Calculated properties

TiIr7 (Fm-3m), -2% biaxial strain in the (001) plane by r2SCAN+SOC => density of states N(E) averaged over approximately E_F ± 0.2 eV 0.613 states/eV per atom, ΔE vs. the undeformed cell 23.75 meV/atom, average in-plane stress (tensile positive) -13.92 GPa
Na2ZnSnS4 (I-42m) by PBEsol+D3(BJ) => V/N 23.7 Å3/atom
Sc2Mn2Ni15 (R-3m) by r2SCAN => net magnetization 0.75 T, spin polarisation at the Fermi level -65 %
GeSb2Te4 (Pbam) by HSE06 with spin–orbit coupling => intrinsic a-axis conductivity per unit relaxation time (σ_a/τ) at room temperature 0.0025 ×10¹⁸ per Ω m s, intrinsic a-axis conductivity per unit relaxation time (σ_a/τ) at T = 600 K 0.25 ×10¹⁸ per Ω m s, intrinsic a-axis conductivity per unit relaxation time (σ_a/τ) at T = 900 K 1.4 ×10¹⁸ per Ω m s, b-axis electrical conductivity per relaxation time σ/τ of the undoped material at room temperature 0.0021 ×10¹⁸ per Ω m s, b-axis electrical conductivity per relaxation time σ/τ of the undoped material at 600 K 0.20 ×10¹⁸ per Ω m s, b-axis electrical conductivity per relaxation time σ/τ of the undoped material at 900 K 1.2 ×10¹⁸ per Ω m s
Cs2RbInP2 (Ibam), In vacancy (V_In) by r2SCAN+rVV10 with HSE06 band edges => number of unpaired electrons in the +3 charge state 0.00, number of unpaired electrons in the +2 charge state 1, number of unpaired electrons in the +1 charge state 0.00, number of unpaired electrons in the -2 charge state 1, number of unpaired electrons in the -3 charge state 0.00
α-RbN3 (I4/mcm) by PBEsol => V/N 18.3 Å3/atom
wurtzite CdS (P6_3mc), under uniaxial strain of -1% in the [0001] direction by r2SCAN => unit cell dimension a 4.178 Å, c 6.699 Å, D_calc 4.739 g/cm^3, average nearest-neighbor distance 2.542 Å, smallest first-neighbour distance of cadmium 2.542 Å, distance from cadmium to the furthest atom in its first coordination sphere 2.546 Å; vs observed: unstrained CdS (hexagonal, P63mc): a = 4.135, c = 6.749 Å, density 4.83 g/cm³ (293 K)
Cs2K3CuSb2 (R-3m) by r2SCAN+rVV10 => electron effective mass m* 0.26 mₑ
CoNiMn2 (P-6m2) by HSE06 => elastic constant C11 466.6 GPa, elastic constant C12 244.3 GPa, elastic constant C13 165.1 GPa, elastic constant C33 515.6 GPa, Hill-averaged Poisson ratio 0.316, v_L (polycrystal) 6.920 km s⁻¹
Y2Mg2Zn15 (R-3m) by r2SCAN => avg. Bader charge (Y) 1.59 e, avg. Bader charge (Mg) 1.50 e, avg. Bader charge (Zn) -0.41 e
KTaAs2 (I-42d) by vdW-DF2 => lowest zone-center optical phonon frequency (negative if imaginary) 31.11 cm-1
K2B12F12(011) slab (C2/c), outermost layer F (out of B2F), subsurface half a plane of F, F (out of 3 F), B, B, BF, F, 2 F (out of 3 F), half a plane of F, 2 B (out of B2F) and BF, from the bulk band edges by r2SCAN => surface electron affinity 4.45 eV
ErMg5Rh6 (Cmmm) by r2SCAN, with independent particles => extinction coefficient κ of the film at a wavelength of 193 nm 1.54, Re(ñ) of the film at 193 nm 1.26
Cu2ZnGeSe2S2 (Fmm2), temp. 600 K by r2SCAN => cubic anharmonic force as a percentage of the harmonic force at classical thermal displacements 29, percentage share of four-phonon interactions in the scattering of heat-conducting phonons 24, coherence contribution to lattice thermal conductivity in percent 6
AgCuSb2Se4 (C2) by r2SCAN+rVV10 => avg. Bader charge (Ag) 0.33 e, avg. Bader charge (Cu) 0.43 e, avg. Bader charge (Sb) 0.97 e, avg. Bader charge (Se) -0.67 e
CsHgBr3 (P3_121) by r2SCAN+rVV10 and r2SCAN (remark: signs depend on the cell's orientation) => e11 -0.09 C m⁻², e14 -0.01 C m⁻²
CaMgYZn (P4mm) by PBEsol => bulk modulus B_0 39 GPa
InSb (Cmcm), +2% equibiaxial strain in (100) by r2SCAN => unit cell dimension a 6.027 Å, lattice constant b 6.289 Å, c 18.79 Å, D_calc 6.618 g/cm^3, average nearest-neighbor distance 2.971 Å, smallest first-neighbour distance of indium 3.014 Å; vs observed: unstrained InSb (F-43m): density 5.78 g/cm³ (300 K)
AgCuIn2Te2Se2(20-1) slab (C2), outermost layer Se, subsurface AgIn, from the bulk band edges by r2SCAN+rVV10 => surface electron affinity 4.91 eV
Rh2CuB (Cmcm) by r2SCAN => superconducting critical temperature T_c at μ* = 0.10 0.00 K, superconducting critical temperature T_c at μ* = 0.16 0.00 K
RuNiSi (P3m1), Pt at the Ru position (Pt_Ru) (next to 5 Ni, 3 Ru and 6 Si), doped with 8.33% platinum by r2SCAN+rVV10 => density of states N(E) averaged over approximately E_F ± 0.4 eV 0.556 states/eV per atom
Ag3Au3Nb2Te8 (R3m) by r2SCAN+rVV10 => E_f -0.25 eV/atom
ordered Ta0.25Nb0.75Mo (Pmmm) by r2SCAN => ħω_p 7.76 eV, r.m.s. Fermi speed 8.33 ×10⁵ m/s, ρ_0 × λ 7.14 ×10⁻¹⁶ Ω m², lowest free-carrier plasma energy 7.12 eV, largest principal plasma frequency 8.24 eV, product of bulk resistivity and mean free path (ρ_0λ) along the optimal axis 6.30 ×10⁻¹⁶ Ω m²
NaTiI4 (P2/m) by r2SCAN+U+rVV10 => hole eff. mass (b direction) 1.7 mₑ, hole effective mass along [001] 2.4 mₑ, hole effective mass along a* 20 mₑ
ScHf2NiIr2Al3 (Amm2) by r2SCAN => electronic DOS at the Fermi energy 0.49 per eV per atom
Sr2In3Ga4Al (P-4m2) by r2SCAN => magnitude of e²qQ/h at the Al site 6.35 MHz, highest ν_NQR(Al) 1.91 MHz
Cu3In3O8 (P2_1/c) by r2SCAN => Cu 3d orbital occupancy per atom 9.1, DOS-weighted average of E − E_VBM over occupied Cu 3d states -2.79 eV, In 5s orbital occupancy per atom 0.6, DOS-weighted average of E − E_VBM over occupied In 5s states -5.69 eV, In 5p orbital occupancy per atom 0.7, DOS-weighted average of E − E_VBM over occupied In 5p states -4.02 eV
UBi (R-3m) by r2SCAN+rVV10 => bulk modulus B_0 58 GPa
Ti8C3N2 (R-3m) by r2SCAN => net spin moment 0.00 μB per atom
LuScIn (P4/nmm) by PBEsol => lowest zone-center optical phonon frequency (negative if imaginary) 55.79 cm-1, 300 K lattice-scattering resistivity in the basal plane 98.58 μΩ cm, ρ_ph(300 K) along c 192.9 μΩ cm, electron-phonon coupling constant λ 0.676, average distance an electron travels between collisions at room temperature 2.179 nm
C8H2CdCl2O4 (P2_1/c) by r2SCAN+rVV10 shifted to the HSE06 gap => threshold energy for direct absorption of 1 per micrometer 3.89 eV, calculated absorption edge offset above E_g 0.04 eV, threshold energy for direct absorption of 10 per micrometer 4.24 eV, direct contribution to the absorption coefficient at 589 nm 0.00 per μm, ideal solar cell efficiency for a 0.5 μm thick absorber with direct absorption only 0.1 %
TiVAl2 (I4/mmm) by r2SCAN => resistivity–mean free path product along the worst axis 16.3 ×10⁻¹⁶ Ω m², current spin polarisation P 6 %